{"formula": "monoclinic As₂CCa₂Ru₂", "sg": "C2/m, monoclinic", "xc": "r²SCAN", "occupation n_4p per As atom": 3.9, "occupied As 4p band centre relative to E_F [eV]": -3.92}
{"formula": "LaAg2Si2", "sg": "I4/mmm", "xc": "r²SCAN", "occupation n_3p per Si atom": 3.1, "occupied Si 3p band centre relative to E_F [eV]": -3.15}
{"formula": "triclinic Al(C₄O₄)(OH)·3H₂O", "sg": "P1̄, triclinic", "xc": "r²SCAN+rVV10", "occupation n_3p per Al atom": 0.7, "Al 3p-band center vs. VBM (occupied states) [eV]": -6.23, "occupation n_1s per H atom": 0.4, "H 1s-band center vs. VBM (occupied states) [eV]": -8.00, "occupation n_2p per C atom": 2.2, "C 2p-band center vs. VBM (occupied states) [eV]": -5.95}
{"formula": "rhombohedral CmAt₃", "sg": "R3̄, rhombohedral", "xc": "r²SCAN+rVV10", "Cm 6d PDOS per atom integrated over occupied states": 1.9, "centroid of the occupied Cm 6d PDOS (VBM set to zero) [eV]": -2.47, "Cm 5f PDOS per atom integrated over occupied states": 7.1, "centroid of the occupied Cm 5f PDOS (VBM set to zero) [eV]": -2.94, "occupation n_6p per At atom": 5.2, "At 6p-band center vs. VBM (occupied states) [eV]": -1.43}
{"formula": "orthorhombic CeGa", "sg": "Cmcm, orthorhombic", "xc": "r²SCAN", "occupation n_5d per Ce atom": 2.1, "occupied Ce 5d band centre relative to E_F [eV]": -1.39, "occupation n_4f per Ce atom": 1.1, "occupied Ce 4f band centre relative to E_F [eV]": -0.34, "occupation n_4s per Ga atom": 1.1, "occupied Ga 4s band centre relative to E_F [eV]": -5.90}
{"formula": "cubic Ag₃F₁₂KMg₄", "sg": "Im3̄, cubic", "xc": "r²SCAN", "occupation n_3p per K atom": 6.0, "K 3p-band center vs. VBM (occupied states) [eV]": -11.32, "occupation n_4d per Ag atom": 10, "Ag 4d-band center vs. VBM (occupied states) [eV]": -0.69, "occupation n_2p per F atom": 5.8, "F 2p-band center vs. VBM (occupied states) [eV]": -3.64}
{"formula": "monoclinic Cs₃RbTe₆Th₂", "sg": "C2/m, monoclinic", "xc": "r²SCAN+rVV10", "occupation n_5p per Cs atom": 6.0, "Cs 5p-band center vs. VBM (occupied states) [eV]": -8.56, "occupation n_4p per Rb atom": 6.0, "Rb 4p-band center vs. VBM (occupied states) [eV]": -10.49, "occupation n_6d per Th atom": 2.4, "occupation n_5f per Th atom": 0.6}
{"formula": "hexagonal NbZn₁₅", "sg": "P6̄m2, hexagonal", "xc": "r²SCAN", "occupation n_4d per Nb atom": 5.5, "occupied Nb 4d band centre relative to E_F [eV]": -2.03, "occupation n_3d per Zn atom": 10, "occupied Zn 3d band centre relative to E_F [eV]": -7.95}
{"formula": "tetragonal BiHfZr₂", "sg": "I4̄, tetragonal", "xc": "r²SCAN", "occupation n_6p per Bi atom": 3.6, "occupied Bi 6p band centre relative to E_F [eV]": -3.73}
{"formula": "tetragonal CeO₄SrV", "sg": "I4mm, tetragonal", "xc": "r²SCAN+U", "occupation n_2p per O atom": 5.0, "O 2p-band center vs. VBM (occupied states) [eV]": -4.07}
{"formula": "tetragonal Bi₂CrTi₄", "sg": "I4/mcm, tetragonal", "xc": "r²SCAN", "occupation n_3d per Ti atom": 2.9, "occupied Ti 3d band centre relative to E_F [eV]": -1.49, "occupation n_3d per Cr atom": 5.2, "occupied Cr 3d band centre relative to E_F [eV]": -1.85, "occupation n_6s per Bi atom": 1.7, "occupied Bi 6s band centre relative to E_F [eV]": -11.15}
{"formula": "tetragonal In₃Sc₄Zr", "sg": "I4/mmm, tetragonal", "xc": "r²SCAN", "occupation n_5p per In atom": 2.6, "occupied In 5p band centre relative to E_F [eV]": -2.34}
{"formula": "triclinic Br₃H₃NSc", "sg": "P1̄, triclinic", "xc": "r²SCAN+rVV10", "occupation n_3d per Sc atom": 1.3, "Sc 3d-band center vs. VBM (occupied states) [eV]": -1.95, "occupation n_2p per N atom": 4.3, "N 2p-band center vs. VBM (occupied states) [eV]": -5.13, "occupation n_1s per H atom": 0.4, "H 1s-band center vs. VBM (occupied states) [eV]": -6.39}
{"formula": "tetragonal HfMoRhTi", "sg": "P4mm, tetragonal", "xc": "r²SCAN", "occupation n_5d per Hf atom": 3.0, "occupied Hf 5d band centre relative to E_F [eV]": -2.34, "occupation n_3d per Ti atom": 2.7, "occupied Ti 3d band centre relative to E_F [eV]": -1.77, "occupation n_4d per Mo atom": 5.4, "occupied Mo 4d band centre relative to E_F [eV]": -1.70}
{"formula": "monoclinic AlBa₂LiS₄", "sg": "P2₁/m, monoclinic", "xc": "r²SCAN+rVV10", "occupation n_5p per Ba atom": 6.0, "Ba 5p-band center vs. VBM (occupied states) [eV]": -11.81, "occupation n_3p per Al atom": 1.7, "occupation n_3p per S atom": 5.2, "S 3p-band center vs. VBM (occupied states) [eV]": -1.54}
{"formula": "tetragonal Al₄LaNb₂", "sg": "I4/mmm, tetragonal", "xc": "r²SCAN", "occupation n_5d per La atom": 2.4, "occupied La 5d band centre relative to E_F [eV]": -2.15, "occupation n_4f per La atom": 0.1, "occupied La 4f band centre relative to E_F [eV]": -1.51, "occupation n_4d per Nb atom": 4.4, "occupied Nb 4d band centre relative to E_F [eV]": -1.68}